First-principles data

Hf<sub>5</sub>W in P4/mmm, tetragonal by GAM -> volume of the unit cell (Z = 1) 128.9 Å³
FeCo5Al6 in Cmmm by r²SCAN -> unit-cell volume 270.7 Å³, number of atoms in the cell 24, volume per atom 11.28 Å³
MnSb<sub>2</sub>Se<sub>4</sub> in C2/m, monoclinic by r²SCAN+rVV10 -> unit-cell volume 731.4 Å³, number of formula units Z 4
Cd<sub>5</sub>BeS<sub>3</sub>Te<sub>3</sub> in Cm, monoclinic by GGA-PBEsol -> unit-cell volume (Z = 2) 646.3 Å³
KAgScCl<sub>5</sub> in C2/c, monoclinic by r²SCAN+rVV10 -> volume of the conventional unit cell (Z = 4) 845.8 Å³, volume per atom 26.43 Å³
C<sub>8</sub>H<sub>10</sub>N<sub>2</sub>O<sub>3</sub> in Cc, monoclinic by rVV10 -> cell volume V (Z = 4) 848.0 Å³
CoSn<sub>3</sub> in P4<sub>2</sub>/mnm, tetragonal by GGA-PBE -> unit cell volume 364.1 Å³, number of formula units Z 4, volume per atom 22.76 Å³
SrRh<sub>2</sub>O<sub>6</sub> in P-31m, trigonal by WC -> unit-cell volume 122.0 Å³, number of atoms in the cell 9
Ti3RhAl3Sn2 in P-62m by PET-OMat-S (machine-learned potential) -> volume of the unit cell (9 atoms) 161.6 Å³
Lu2Hf2O7 in P-4m2 by r²SCAN+rVV10 -> unit cell volume (Z = 1) 135.2 Å³
Sr<sub>3</sub>MgGa<sub>3</sub> in Cmcm, orthorhombic by r²SCAN -> volume of the unit cell 829.1 Å³, number of atoms in the cell 28
AcMnSiF in P4/nmm, tetragonal by r²SCAN -> unit cell volume (8 atoms) 157.8 Å³